Computed values

With r²SCAN, we obtain for TiTaMnRh (P4mm, tetragonal) a shear modulus of 70.8 GPa, a Young's modulus of 192 GPa, a Poisson ratio of 0.36, a density of 11.2 g/cm³, a hydrostatic bulk modulus of 222 GPa and a universal anisotropy index of 0.26.
With r²SCAN, we obtain for Lu₂NS (R3m, rhombohedral) a resistivity times mean free path, ρλ (in the basal plane) of 13.85 10⁻¹⁶ Ω m² and a resistivity times mean free path, ρλ (along c) of 44.94 10⁻¹⁶ Ω m².
Calculations on AlSiS (R-3m, rhombohedral) with HSE06 with spin–orbit coupling yield a undoped Seebeck coefficient (900 K) of 79 μV/K.
With DFT-LDA, we obtain for a (10-11) slab of HgBi₂ (P-3m1, trigonal) (9.4-Å-thick slab) a work function of 4.20 eV.